Formula & Space group & Case & Functional & Remark & Result \\
\hline
Pm-3m NiAl(110)/Imma NiFe2O4(100) [spinel (110)] & - & - & r²SCAN+rVV10 & this method failed a lab check: work of separation & work of separation (WoS) 1.89 J/m2 \\
VTaHf2Ge2 & Immm, no. 71 & - & r2SCAN & - & Hf 5d orbital occupancy per atom 3.1; DOS-weighted average of E − E_F over occupied Hf 5d states -2.17 eV; Ta 5d orbital occupancy per atom 4.1; DOS-weighted average of E − E_F over occupied Ta 5d states -2.17 eV; V 3d orbital occupancy per atom 4.0; DOS-weighted average of E − E_F over occupied V 3d states -1.58 eV \\
stannite InMn2CuSe4 & - & - & B3LYP & - & calculated band gap 2.1 eV \\
V2MnTe4 & C2/m, no. 12 & - & r²SCAN with spin–orbit coupling & - & m_orb(V) for M ∥ b -0.018 Bohr magnetons \\
W2Cs3NCl10 & I4/mmm, no. 139 & - & r²SCAN+U+rVV10 & - & minimum W–N interatomic distance 1.84 Å; minimum W–Cl interatomic distance 2.37 Å; minimum Cs–Cl interatomic distance 3.43 Å \\
ordered CeCd0.5Zn0.5AsO & P-4m2, no. 115 & - & r2SCAN & - & minimum Ce–O interatomic distance 2.37 Å; minimum Cd–As interatomic distance 2.66 Å; minimum Zn–As interatomic distance 2.66 Å \\
K3RbAs2O5 & Cm, no. 8 & - & r²SCAN with spin–orbit coupling & - & magnitude of the valence-band spin splitting 0.00 meV; conduction-band spin splitting 0.00 meV \\
AlCr3N2 & P6_3/mmc, no. 194 & with the lattice vectors of Ti3AlN2 & HSE06 & - & calculated band gap 0.0 eV \\
Ti2NiIr2AgAl2 & P-4m2 & - & r2SCAN & - & elastic stiffness C11 309 GPa; elastic stiffness C12 99.9 GPa; elastic stiffness C13 177 GPa; elastic stiffness C33 233 GPa; elastic stiffness C44 112 GPa; elastic stiffness C66 35.3 GPa \\
P63/mmc Mg(0001) on I4/mmm WSi2(001) & - & - & r²SCAN+rVV10 & - & work of separation (WoS) 2.21 J/m2; d_min (film–substrate) 2.59 Å; Φ(Mg) − Φ(WSi2) -0.780 eV \\
Ta4Ca3O12F2 & R-3m, no. 166 & - & r2SCAN & - & cell volume per atom 13 A^3/atom \\
ordered K1.5Na0.5CuAs & Pm, no. 6 & cadmium substituting for sodium, substituted fraction x = 1/4 & r²SCAN+rVV10+SOC & doubtful: it includes the strain energy of another functional's geometry & substitutional energy 1.3 eV \\
Sr2ScSbO6 & C2/m & neutral Li interstitial, 30-atom cell & SCAN+rVV10 & - & calculated widest gap in the density of states around E_F 4.099 eV; calculated HOMO-LUMO gap 0.000 eV \\
nickel(III) oxide & Ia-3, no. 206 & - & HSE06 & - & calculated energy gap for one spin direction 3.71 eV \\
Rh5Ca2B4 & Fmmm, no. 69 & - & r2SCAN & - & L* value 75; CIELAB a* 1; CIELAB b* 5; chroma C* 5 \\
AlNi4U & F-43m, no. 216 & - & r2SCAN & metallic, and in good metals electrons carry most of the heat & bulk modulus divided by modulus of rigidity 2.47; speed of longitudinal sound waves 5.09 km/s; speed of sound (transverse waves) 2.61 km/s; mean sound speed 2.92 km/s; Debye temperature T_D 367 K; amorphous limit of the lattice thermal conductivity 1.0 W m⁻¹ K⁻¹ \\
Ba3CaGe2O6 & P-3m1 & holes & HSE06 with spin–orbit coupling & - & maximum power factor per unit relaxation time (PF/τ) at 300 K 4.1 ×10¹⁰ W/(m K² s); maximum power factor per unit relaxation time (PF/τ) at 600 K 10 ×10¹⁰ W/(m K² s); maximum power factor per unit relaxation time (PF/τ) at 900 K 16 ×10¹⁰ W/(m K² s) \\
HfIn3Na3S8 & R-3m, no. 166 & - & r2SCAN & - & energy above the convex hull 19 meV atom⁻¹; cohesive energy 3.92 eV atom⁻¹; density 4.22 g cm⁻³; ΔH_f (incl. SOC) -1.226 eV atom⁻¹ \\
AlCdSbSe & R3m, no. 160 & - & r²SCAN+rVV10 & - & centroid of the Cd-projected phonon DOS 96 cm⁻¹; centroid of the Al-projected phonon DOS 293 cm⁻¹; centroid of the Sb-projected phonon DOS 121 cm⁻¹; centroid of the Se-projected phonon DOS 145 cm⁻¹ \\
Ca4Ag3RbF12 & Im-3, no. 204 & - & HSE06 & - & calculated E_g (direct) 4.45 eV; calculated E_gap with SO coupling 4.34 eV \\
In3Y2La3 & Immm, no. 71 & - & r2SCAN & - & minimum Y–In interatomic distance 3.17 Å; minimum La–In interatomic distance 3.41 Å \\
ordered In0.5Ga0.5S0.5Se0.5 & Pmn2_1, no. 31 & -1% (001) biaxial strain & HSE06@PBE & - & calculated direct band gap 2.370 eV \\
Fe3SnV2(PO4)6 & P1 & - & r²SCAN+U & - & density 3.63 g cm⁻³ \\
Rb2CdGeI6 & R-3 & - & r²SCAN+rVV10 & - & energy above the convex hull 48 meV atom⁻¹; cohesive energy 2.54 eV atom⁻¹; density 4.66 g cm⁻³; ΔH_f (incl. SOC) -0.949 eV atom⁻¹ \\
AgNbO3/Ba0.5Ca0.5TiO3 heterojunction, pseudomorphic on AgNbO3(001) & - & - & a dielectric-dependent hybrid with spin–orbit coupling & - & valence band discontinuity ΔE_v (positive if higher in AgNbO3) 0.545 eV; calculated E_g(AgNbO3) 2.263 eV; calculated E_g(Ba0.5Ca0.5TiO3) 3.378 eV \\
Ta2Ti22O49 & Pmm2, no. 25 & - & r²SCANh & - & density 4.44 g cm⁻³; ΔE vs. competing phases 39 meV atom⁻¹ \\
ζ-Ti4N3 & - & - & r2SCAN & - & L* value 80; CIELAB a* 1; CIELAB b* 7; chroma C* 7 \\
La2AgAuSi2 & P-6m2 & - & HSE06 & - & calculated band gap 0.0 eV \\
Ga2Cu2PdNiHf2 & P-4m2, no. 115 & - & r2SCAN & - & mean atoms-in-molecules (AIM) basin volume for Hf 13.1 Å3; mean atoms-in-molecules (AIM) basin volume for Ni 14.9 Å3; mean atoms-in-molecules (AIM) basin volume for Pd 18.9 Å3; mean atoms-in-molecules (AIM) basin volume for Cu 14.0 Å3; mean atoms-in-molecules (AIM) basin volume for Ga 14.8 Å3 \\
PtLa4TeSe2 & P2/m, no. 10 & - & r²SCAN+rVV10 & - & cell volume per atom 30 A^3/atom \\
NpAlCdO6 & P-31c, no. 163 & - & r2SCAN & - & principal EFG component V_zz at the Cd site -0.75 ×10²¹ V/m²; EFG asymmetry parameter η at the Cd site 0.00; principal EFG component V_zz at the Al site 0.107 ×10²¹ V/m²; EFG asymmetry parameter η at the Al site 0.00; magnitude of C_Q(Al) 0.378 MHz; highest zero-field quadrupole resonance frequency of the Al nuclei 0.113 MHz \\
GeTcO4 & C2/m & transition: Néel & r²SCAN linear response, Monte Carlo & - & linear-response Néel temperature T_N 79 K \\